Ag2Br3 (R-3c, No. 167) by r2SCAN → cell volume (hexagonal axes, Z = 6) 793.3 Å³
Zr5ZnSb3 (P63/mcm) by r2SCAN → cell volume V (Z = 2) 377.6 Å³
Pd4Ag3 (I4/mmm, No. 139) by HISS → unit-cell volume (14 atoms) 223.9 Å³
Zr2RuSi2 (P4/mbm, No. 127) by r2SCAN → cell volume 166.5 Å³, number of atoms in the cell 10, volume per atom 16.65 Å³
Cd3MgS2Se2 (Cmmm) by PBEsol → volume of the unit cell (16 atoms) 328.2 Å³
InGaBi2 (P-4m2, No. 115) by r2SCAN → volume of the conventional unit cell (4 atoms) 141.0 Å³
MgAu2O4 (I4_1/a, No. 88) by r2SCAN → conventional cell volume (28 atoms) 331.5 Å³, volume per atom 11.84 Å³
Sb2Se2Te (R-3m, No. 166) by revPBE+D3(BJ) → volume of the unit cell (hexagonal axes, Z = 3) 405.8 Å³
GaSb by r2SCAN → unit cell volume (Z = 4) 230.8 Å³
Fr2AsOCl3F2 (Cm) by PET-MAD-S 1.6 (machine-learned potential) → volume of the unit cell (Z = 2) 469.9 Å³
BaPbTe2 (R-3m, No. 166) by HSEsol → unit-cell volume (hexagonal axes, 12 atoms) 453.1 Å³
Sc6S5 (C2/m, No. 12) by r2SCAN+rVV10 → volume of the unit cell 407.0 Å³, number of atoms in the cell 22, volume per atom 18.50 Å³
CaRhZn5 (P4/mmm, No. 123) by HSE06 → unit cell volume 131.3 Å³, number of atoms in the cell 7, volume per atom 18.76 Å³
TiHfCN (R3m, No. 160) by PBEsol → volume of the conventional unit cell (hexagonal axes, 12 atoms) 129.0 Å³
Bi2Cu2Se5 (P-3m1, No. 164) by r2SCAN+rVV10 → cell volume 1786 Å³, number of atoms in the cell 72
rhombohedral Sb2Se3 (R-3m, No. 166) by rev-vdW-DF2 → volume of the unit cell (hexagonal axes, 15 atoms) 406.6 Å³